Simulation summary

CrTi4N5 (I4/mmm) by r2SCAN meta-GGA → saturation magnetization 0.29 T, spin polarization of the density of states at the Fermi level -17 %
La4Cu3Ag (Pmm2) by r2SCAN meta-GGA → saturation magnetization 0.036 T, spin polarization of the density of states at the Fermi level 2 %
K2Pu3Cl8 (C2/m) by r2SCAN+rVV10 → saturation magnetization 0.53 T
Sr2BiNiO6 (P21/c) by r2SCAN+U → saturation magnetization 0.090 T, spin polarization of the density of states at the Fermi level 100 %
Co3In2O8 (C2/m) by r2SCAN meta-GGA → saturation magnetization 0.086 T, spin polarization of the density of states at the Fermi level -100 %
C5H4Br13Cu5N (P-1) by r2SCAN+rVV10 → saturation magnetization 0.020 T
Sr2FeRhO6 (R-3) by r2SCAN+U → saturation magnetization 0.68 T, spin polarization of the density of states at the Fermi level -100 %
K3(CO3)2 (Pnnm) by r2SCAN meta-GGA → saturation magnetization 0.063 T, spin polarization of the density of states at the Fermi level -100 %